DFT results

At the r2SCAN meta-GGA level, La2Pt4Al3Ge (P-4m2) shows a field gradient Vzz (La) of 6.25 ×10²¹ V/m², a field gradient's asymmetry (La) of 0.40, a quadrupole coupling size (La) of 31.1 MHz, a highest NQR line (La) of 6.56 MHz, a field gradient Vzz (Ge) of -3.87 ×10²¹ V/m² and a field gradient's asymmetry (Ge) of 0.00.
At the r2SCAN meta-GGA level, NbAs (P-6m2) shows a rms displacement along one axis at 298 K (Nb) of 0.055 Å and a rms displacement along one axis at 298 K (As) of 0.060 Å.
According to r2SCAN meta-GGA, ThB6 (Pm-3m) has an absorption of a small sphere in water (400 to 700 nm) of 21 μm²/μm³ and an absorption of a small sphere in water (700 to 1350 nm) of 12 μm²/μm³.
According to r2SCAN+D3(BJ), Ba₂InO₃Br (P4/nmm) has a volume of 19.9 Å³ per atom.
According to r2SCAN+U, Ca₂NiF₆ (P4₂/mnm) has a net moment of 0.22 μB per atom.
According to r2SCAN+U, HoCrTeO6 (P-31c) has a mean phonon frequency (Ho) of 125 cm-1, a mean phonon frequency (Cr) of 333 cm-1, a mean phonon frequency (Te) of 263 cm-1 and a mean phonon frequency (O) of 474 cm-1.
According to r2SCAN meta-GGA, La₃CuGeS₇ (P6₃) (remark: without LO-TO splitting) has a top optical phonon of 418 cm⁻¹.
At the r2SCAN+rVV10 with HSE06 band edges level, vanadium replacing In in CdIn₄P₄Se (R3m) (3a (0, 0, 0.8)) shows a transition level above valence band (+1/0) of 0.08 eV and a transition level below conduction band (+1/0) of 1.17 eV.
According to LAK, Ca₂Pb₄Se₃S₃ (Pmmm) has a volume of 28.3 Å³ per atom.
At the r2SCAN+U level, Cu₂NiAsO₆ (C2/c) shows a mean Bader basin volume (Cu) of 9.8 Å³, a mean Bader basin volume (Ni) of 7.3 Å³, a mean Bader basin volume (As) of 6.2 Å³ and a mean Bader basin volume (O) of 11.0 Å³.
At the DFT (PBEsol) level, ZrCu₂Hg (Fm-3m) shows a lowest optical phonon at the zone centre (negative if imaginary) of 131.3 cm⁻¹.
According to r2SCAN+rVV10, Ga replacing In (Ga_In) (site 1 of 2) in Sc₁₂In₃Sn (P4/mmm) (1-in-6 replacement) (remark: doubtful: the average over energy may be far from the value at the Fermi level itself, and can even change the other way) has a density of states within about 0.4 eV of the Fermi level of 1.439 states/eV per atom.
At the r2SCAN meta-GGA level, OsGa₂ (Fddd) shows an electron density of states mass of 3.9 m_e, an effective density of conduction states at 300 K of 1.9e+20 per cm³, a distance to the next conduction band of 0.27 eV, a hole mass of 0.23 m_e, a hole density of states mass of 0.26 m_e and an effective density of valence states at 300 K of 3.3e+18 per cm³.
At the HSE06 hybrid DFT level, K₃LuF₆ (C2/m) shows a calculated least direct gap of 8.25 eV, a calculated band gap with spin-orbit coupling of 8.05 eV and a calculated least direct gap with spin-orbit coupling of 8.05 eV.
At the r2SCAN meta-GGA level, the (10-10) surface of Fe₆Ge₂B (P-62m) (terminated by Fe over Ge) shows a work function of 4.63 eV.
According to r2SCAN meta-GGA, Ba2Ir2In3 (C2/m) has a states at the Fermi level of 0.40 per eV per atom.
At the r2SCAN meta-GGA level, Hf₅Ge₃ (P6₃/mcm) shows a phonon energy below which half of the resistivity at 77 K lies of 12 meV.
At the DFT (PBEsol) level, CrB-type NbB ((010)-plane biaxial strain: +3%) shows a lowest optical phonon at the zone centre (negative if imaginary) of 203.6 cm⁻¹.
At the r2SCAN meta-GGA level, Ta₄WRh (P4/mmm) shows an energy of formation of -0.24 eV per atom.
At the r2SCAN+rVV10 level, Cs₂Mg₂InCl₇ (I4/mmm) shows an energy above hull of 42 meV/atom, a cohesive energy of 3.51 eV/atom and a density of 3.37 g/cm³.
At the r2SCAN+rVV10 level, NbAsO4 (P-1) shows a calculated band gap of 2.96 eV.
According to r2SCAN meta-GGA, TaCr₂Si₆ (C222) has a nearest neighbours (Cr–Si) of 2.43 Å, a nearest neighbours (Si–Si) of 2.43 Å and a nearest neighbours (Ta–Si) of 2.56 Å.
According to r2SCAN+rVV10, Cm(H₂PO₂)₃·H₂O (P-1) has a calculated band gap with spin-orbit coupling of 3.86 eV.
At the PBE0 level, Fr₂MoCuI₆ (Fm-3m) (remark: not the ground state) shows a volume of 38.7 Å³ per atom.